Calculated properties

Crystal	Symmetry	Theory	Result
trigonal C6Si3TaTi2	P3m1	PET-MAD-S 1.6 (machine-learned potential)	cell volume (12 atoms) 142.2 Å³
hexagonal AlSc6Sn	P-6m2	DFT-PBE	volume of the conventional unit cell (8 atoms) 179.2 Å³
tetragonal AuGe2LaRh	P4/nmm	DFT-r2SCAN	unit cell volume (Z = 2) 197.8 Å³
orthorhombic Ag4Be2GeSe8Si	Amm2	MS1	volume of the unit cell 728.0 Å³; number of formula units Z 2
RaMg2Bi2	P-3m1	r2SCAN+rVV10	conventional cell volume (Z = 1) 175.8 Å³
Au3Ag4Cu2Sb3	P3m1	PET-MAD-S 1.6 (machine-learned potential)	unit cell volume 231.0 Å³; number of formula units Z 1; volume per atom 19.25 Å³
triclinic Be15Ge15N32Sn2	P1	r2SCANh	volume of the conventional unit cell 608.6 Å³; number of formula units Z 1
ZrGeSb	P4/nmm	DFT-r2SCAN	cell volume (Z = 2) 127.2 Å³; volume per atom 21.20 Å³
trigonal BaBiHZn	P3m1	DFT-r2SCAN	unit cell volume (Z = 1) 98.80 Å³; volume per atom 24.70 Å³
collapsed tetragonal As2CaFe2	I4/mmm	SevenNet-0 (machine-learned potential)	volume of the unit cell 167.4 Å³; number of formula units Z 2
tetragonal Sc4Zr	I4/m	DFT-r2SCAN	unit-cell volume (Z = 2) 244.0 Å³
monoclinic AlAs2Ga2InSb2	Pm	PET-OMAD-S (machine-learned potential)	unit cell volume 215.9 Å³; number of formula units Z 1
monoclinic O2SSc6Zr3	C2/m	mBEEF	unit cell volume (Z = 2) 460.0 Å³
monoclinic As4Ga3In	Pm	SevenNet-0 (machine-learned potential)	cell volume 201.6 Å³; number of formula units Z 1; volume per atom 25.20 Å³
monoclinic AlF5Na2	C2/m	DFT-HSE06	unit cell volume 198.3 Å³; number of formula units Z 2
orthorhombic BaPd2Y	Pmmn	DFT-r2SCAN	unit cell volume 216.0 Å³; number of formula units Z 2